First-principles data

Formula  Symmetry  Theory  Remark  Theoretical energy band gap [eV]
Na2PmPuTe4  P2/m  r²SCAN+rVV10  4f levels left out  0.72